Computed values

When Sr2AlOsO6 [Fm-3m] is calculated with r²SCAN shifted to the HSE06 gap, the direct absorption at 589 nm is 0.00 per μm and the efficiency of an ideal solar cell 0.5 μm thick by direct absorption is 6.8 %.
When cubic Cs2TlAsBr6 [Fm-3m] is calculated with r²SCAN+rVV10 shifted to the HSE06 gap, the direct absorption at 589 nm is 9.2 per μm and the efficiency of an ideal solar cell 0.5 μm thick by direct absorption is 31.5 %.
When orthorhombic Cs2GaTiI6 [Immm] is calculated with r²SCAN+U+rVV10 shifted to the HSE06 gap, the direct absorption at 589 nm is 1.2 per μm and the efficiency of an ideal solar cell 0.5 μm thick by direct absorption is 20.0 %.